First-principles data

| Compound | Space group | Method | Plasma energy ħω_p [eV] | rms electron group velocity at EF [×10⁵ m/s] | Figure of merit ρ0λ [×10⁻¹⁶ Ω m²] | ħω_p,min [eV] | Plasma frequency along the direction where it is highest [eV] | ρλ product along the best axis [×10⁻¹⁶ Ω m²] |
|---|---|---|---|---|---|---|---|---|
| YPt₂Cu₂ | I4/mmm | r2SCAN | 4.34 | 6.61 | 18.9 | 3.64 | 4.65 | 17.5 |